Computed values

SevenNet-l3i5 (machine-learned potential) gives GeSi (space group P21/m) a unit cell volume of 263.4 Å³ and a number of formula units Z of 6.

optB88-vdW gives Y4Sb2S3 (space group P-6m2) a unit cell volume of 248.8 Å³ and a number of atoms in the cell of 9.

DFT-r2SCAN gives Ga5LaNi (space group P4/mmm) a unit cell volume of 131.0 Å³ and a number of atoms in the cell of 7.

DFT-r2SCAN predicts that LiCuAg2ZrSe4 (space group P-42m) has a unit cell volume (9 atoms) of 221.1 Å³.

SevenNet-0+D3(BJ) (machine-learned potential) predicts that CdCl6Si (space group R-3) has a unit cell volume (hexagonal axes, Z = 3) of 536.8 Å³ and a volume per atom of 22.37 Å³.

PET-MAD-S 1.6 (machine-learned potential) gives GaHg2NaS4 (space group I-42m) a unit cell volume (16 atoms) of 393.1 Å³.

DFT-PBE predicts that Mg2P4SiSn (space group C2) has a unit cell volume of 744.2 Å³, a number of formula units Z of 4 and a volume per atom of 23.26 Å³.

DFT-PBEsol gives Ba2MgS4Sr (space group P2/m) a unit cell volume of 213.5 Å³ and a number of atoms in the cell of 8.

PET-MAD-S 1.6 (machine-learned potential) gives α-tungstic oxide (space group P4/nmm) a unit cell volume (8 atoms) of 111.1 Å³ and a volume per atom of 13.89 Å³.

r2SCAN+rVV10 predicts that C15H14ClN3O5 (space group P-1) has a unit cell volume of 717.4 Å³ and a number of atoms in the cell of 76.

r2SCAN+U predicts that NaNi3O6 (space group Cmcm) has a unit cell volume (Z = 4) of 460.8 Å³.

DFT-r2SCAN predicts that orthorhombic calcium tin oxide has a unit cell volume of 247.4 Å³ and a number of atoms in the cell of 20.

DFT-r2SCAN gives MAX-phase AuC2Ti3 a unit cell volume of 151.8 Å³, a number of formula units Z of 2 and a volume per atom of 12.65 Å³.

vdW-DF-cx gives zinc tin diarsenide (ZnSnAs2) (space group R3m) a unit cell volume (hexagonal axes, Z = 3) of 308.3 Å³.

DFT-r2SCAN predicts that EuF4Zn (space group I41/a) has a unit cell volume (Z = 4) of 346.6 Å³ and a volume per atom of 14.44 Å³.

DFT-PBEsol predicts that barium zinc oxide (BaZnO2) (space group P3121) has a unit cell volume of 197.4 Å³, a number of formula units Z of 3 and a volume per atom of 16.45 Å³.